triclinic C$_{6}$H$_{12}$N$_{10}$O$_{3}$ in P$\bar{1}$, triclinic was studied in r2SCAN+rVV10, where its electron effective mass equals 11.00 m_e. K2Ce2NpS6 in C2/m was studied in r2SCAN+rVV10, where its electron effective mass equals 22.00 m_e. Within DFT (r2SCAN), VFeO$_{4}$-IV (remark: doubtful) is found to have an electron effective mass of 1.50 m_e. hexagonal LaCaKH$_{6}$ in P$\bar{6}$, hexagonal was studied in DFT (r2SCAN), where its electron effective mass equals 1.40 m_e. monoclinic TmSm$_{2}$Rb$_{3}$Te$_{6}$ in C2/m, monoclinic was studied in r2SCAN+rVV10, where its electron effective mass equals 0.49 m_e. trigonal InPbKCl$_{6}$ in P$\bar{3}$1c, trigonal was studied in r2SCAN+rVV10, where its electron effective mass equals 3.10 m_e. monoclinic YLaLiNaTe$_{4}$ in P2/m, monoclinic was studied in DFT (LDA) (remark: doubtful), where its electron effective mass equals 0.39 m_e. rhombohedral BN (at 3 GPa) was studied in non-SCC DFTB+LJ (tight binding), where its electron effective mass equals 0.79 m_e. monoclinic Zn$_{2}$Ag$_{3}$F$_{8}$ in C2/m, monoclinic was studied in DFT (r2SCAN), where its electron effective mass equals 26.00 m_e. Within r2SCAN+rVV10, monoclinic C$_{17}$H$_{12}$O$_{3}$S in P2$_{1}$, monoclinic is found to have an electron effective mass of 4.00 m_e.